DFT results

| formula | space group | system | functional | remark | result |
|---|---|---|---|---|---|
| Au$_{5}$Zn | P4/mmm, #123 | - | DFT-r2SCAN | - | ω$_{p}$ 7.98 eV; root-mean-square Fermi velocity 12.5 ×10⁵ m/s; product of electrical resistivity ρ and carrier mean free path λ 9.95 ×10⁻¹⁶ Ω m²; min. plasma freq. 7.95 eV; largest principal plasma frequency 8.03 eV; ρ$_{0λ}$ along the best axis 9.69 ×10⁻¹⁶ Ω m² |
| SrRuIrSi2 | I-4m2 | - | DFT-r2SCAN | - | ω$_{p}$ 3.96 eV; root-mean-square Fermi velocity 5.26 ×10⁵ m/s; product of electrical resistivity ρ and carrier mean free path λ 16.8 ×10⁻¹⁶ Ω m²; min. plasma freq. 3.45 eV; largest principal plasma frequency 4.82 eV; ρ$_{0λ}$ along the best axis 12.0 ×10⁻¹⁶ Ω m² |
| Fe$_{3}$Pd$_{2}$Pt$_{2}$ | C2/m, #12 | - | DFT-r2SCAN | - | electronic density of states N(E$_{F}$) with SO coupling 0.62 per eV per atom |
| YTiO$_{3}$ | Cc, #9 | - | r²SCAN+U and HSE06 | - | maximum longitudinal piezoelectric stress coefficient 1.05 C/m2; longitudinal d$_{max}$ 7.2 pC/N; highest piezoelectric d constant for shear deformation 9.9 pC/N; magnitude of the hydrostatic piezoelectric strain constant 2.8 pC/N; maximum longitudinal piezoelectric voltage coefficient 42.0 mV m/N; maximum k_t² 3.1 % |
| Ti$_{3}$TaCo$_{4}$Al$_{4}$ | Pmm2, #25 | +0.5% biaxial strain in the (001) plane | PET-OMat-S (machine-learned potential) | - | strain energy 0.306 meV/atom; avg. in-plane stress (+ = tension) 0.752 GPa |
| Ga$_{4}$B$_{2}$N$_{4}$AsP | Cm, #8 | - | DFT-PBEsol | doubtful | ε$_{∞}$ (isotropic average) 8.148; directionally averaged long-wavelength refractive index 2.854 |
| Li$_{2}$SO$_{4}$·H$_{2}$O | P2$_{1}$, #4 | - | DFT-r2SCAN | - | phonon cutoff frequency 3663 cm-1; highest longitudinal-optic mode frequency at the Brillouin zone centre 3663 cm-1; ⟨ω$_{ph}$⟩ 731 cm-1; Debye temperature from the mean phonon frequency 1402 K; largest phonon band gap 1910 cm-1; zero-point energy (ZPE) 135.9 meV/atom |
| ordered Zr$_{0.125}$Ti$_{0.875}$N | Fm-3m, #225 | - | DFT-r2SCAN | - | elongation of the Wulff polyhedron 1; flatness of the equilibrium crystal habit 1; average surface energy γ$_{avg}$ of the Wulff particle 1.463 J/m2; energy of formation of a 5 nm nanocrystal -1.777 eV/atom |
| SrO$_{2}$ | Pnma, #62 | negative charge carriers (e⁻) | HSE06+SOC | - | thermopower S with 1e+18 carriers/cm³ at 900 K -706 μV/K; thermopower S with 1e+19 carriers/cm³ at 900 K -508 μV/K; thermopower S with 1e+20 carriers/cm³ at 900 K -312 μV/K; thermopower S with 1e+21 carriers/cm³ at 900 K -131 μV/K |
| Fe$_{4}$Co | C2/m, #12 | - | r²SCAN+SOC | - | m$_{orb}$(Co) for M ∥ b 0.069 μ_B |
| Pd$_{5}$AuSi | P4/mmm, #123 | - | DFT-r2SCAN | - | d$_{NN}$(Pd–Si) 2.42 Å; d$_{NN}$(Pd–Au) 2.79 Å |
| BiCrPaO$_{5}$ | C2/c, #15 | - | r²SCAN+U shifted to the HSE06 gap | - | theoretical optical absorption onset relative to E$_{g}$ 0.00 eV; optical absorption edge at 10 μm⁻¹ (direct transitions only) 1.27 eV; direct-transition absorption coefficient α(589 nm) 13 per μm; maximum theoretical PV efficiency for a 0.5-micrometer-thick absorber (direct absorption only) 28.8 % |
| TmNiSn | Pnma | - | DFT-r2SCAN | - | V$_{zz}$ at the Ni nucleus 2.09 ×10²¹ V/m²; nickel electric field gradient (EFG) asymmetry parameter 0.90; absolute value of eQV_zz/h at the nickel nucleus 8.19 MHz; position of the highest-frequency peak in the nickel NQR spectrum 4.62 MHz; V$_{zz}$ at the Sn nucleus 10.7 ×10²¹ V/m²; tin electric field gradient (EFG) asymmetry parameter 0.08 |
| Rb$_{2}$SnS$_{3}$ | P-1, #2 | - | r²SCAN+rVV10 | - | d$_{NN}$(Sn–S) 2.34 Å; d$_{NN}$(Rb–S) 3.26 Å |
| Sr3CuNb2O9 | C2/m | - | r²SCAN+U | - | net magnetic moment μ 0.00 Bohr magnetons per atom |
| InGeSe3 | P-31m | - | HSE06+SOC | - | thermopower of the undoped material at 900 K assuming DOS-proportional scattering -735 μV/K |